Simulation summary

crystal	space group	functional	remark	result
U3O11H4	P1, No. 1	r2SCAN+rVV10	-	unit-cell volume 226.4 Å³; number of formula units Z 1
SnHfN2	R3m, No. 160	r2SCAN meta-GGA	-	conventional cell volume (hexagonal axes) 193.3 Å³; number of formula units Z 3
tungsten(VI) oxide	P4/nmm, No. 129	DFT-LDA	-	cell volume V 109.6 Å³; number of formula units Z 2; volume per atom 13.70 Å³
SnSr4Te5	R-3m, No. 166	r2SCAN+rVV10	-	conventional cell volume (hexagonal axes, 30 atoms) 1084 Å³
Al	Fm-3m	PET-OMat-S (machine-learned potential)	-	volume of the unit cell (4 atoms) 65.71 Å³
ScCsO2	P4/nmm, No. 129	LAK	-	unit cell volume (8 atoms) 158.8 Å³
Sn4AgAuPtCo	Cm, No. 8	PET-OMat-S (machine-learned potential)	-	unit cell volume 339.7 Å³; number of atoms in the cell 16; volume per atom 21.23 Å³
BaLi2GeO4	I-42m, No. 121	MACE-MPA-0 (machine-learned potential)	-	unit cell volume (Z = 2) 216.0 Å³
α-BiB3O6	C2	r2SCAN+rVV10	-	volume of the conventional unit cell (20 atoms) 216.0 Å³
MgSn2O3	Pnma	HSEsol	-	cell volume V (Z = 4) 363.6 Å³
Bi2Ti2ZrSc	I4mm, No. 107	HSE06 hybrid DFT	-	unit cell volume 259.4 Å³; number of formula units Z 2
RhMnBaAs2	I-4m2, No. 119	r2SCAN meta-GGA	-	volume of the unit cell (10 atoms) 218.1 Å³
Co2CaGe2	I4/mmm, No. 139	PET-OMat-S (machine-learned potential)	-	unit-cell volume (Z = 2) 163.8 Å³
PbPdTa4	P4/nmm, No. 129	r2SCAN+rVV10	-	volume of the conventional unit cell 232.6 Å³; number of atoms in the cell 12; volume per atom 19.38 Å³
TaTi2C	P63/mmc, No. 194	r2SCAN meta-GGA	-	cell volume 231.0 Å³; number of formula units Z 4
LaGeNO2	Imma, No. 74	MACE-MPA-0 (machine-learned potential)	-	volume of the conventional unit cell (Z = 4) 241.5 Å³
Ta3Hf4ZrSi8	Pmm2	DFT (PBE)	-	unit cell volume 272.7 Å³; number of formula units Z 1
Mn	P4132	DFT-LDA	-	volume of the conventional unit cell (20 atoms) 204.5 Å³; volume per atom 10.23 Å³
Sb4Se3Te3	C2/m, No. 12	PET-OMAD-S (machine-learned potential)	-	unit cell volume 585.1 Å³; number of atoms in the cell 20
Ca26NiO27	Fm-3m	r2SCAN meta-GGA	-	unit cell volume 2935 Å³; number of atoms in the cell 216; volume per atom 13.59 Å³
Ti4AlC2O	Amm2	MACE-MPA-0 (machine-learned potential)	-	cell volume 190.9 Å³; number of formula units Z 2; volume per atom 11.93 Å³
Sr2Sn3O8	C2/m	r2SCAN meta-GGA	-	unit cell volume 390.7 Å³; number of formula units Z 2; volume per atom 15.03 Å³
Ga2PdRu	Fm-3m, No. 225	PBEsol+SOC	-	unit cell volume 220.3 Å³; number of atoms in the cell 16
Mg5Au5Sn7	R3m	r2SCAN meta-GGA	-	unit cell volume (hexagonal axes, Z = 3) 1216 Å³
In4Al3N2As5	R3m	GFN1-xTB (tight binding)	-	cell volume V (hexagonal axes) 899.5 Å³; number of formula units Z 3; volume per atom 21.42 Å³
AuMgRbSe2	Cmme, No. 67	r2SCAN meta-GGA	-	cell volume V 571.3 Å³; number of atoms in the cell 20; volume per atom 28.57 Å³
WGeSi	F222, No. 22	DFT (PBEsol)	-	unit-cell volume (24 atoms) 339.4 Å³
MgPbSeTe	P4mm, No. 99	PET-OMat-S (machine-learned potential)	-	volume of the unit cell (8 atoms) 237.1 Å³
Os2Re2YB4	P-4, No. 81	DFT (PBE)	-	unit cell volume (18 atoms) 230.9 Å³
YCuTe2	I-42d, No. 122	r2SCAN+SOC	-	cell volume V (16 atoms) 530.6 Å³; volume per atom 33.16 Å³
NiMn	R-3m, No. 166	rVV10	not the ground state; doubtful	volume of the unit cell (hexagonal axes) 65.25 Å³; number of formula units Z 3
willemite-II Si3N4	I-43d	DFT (PBEsol)	-	conventional cell volume (Z = 4) 268.9 Å³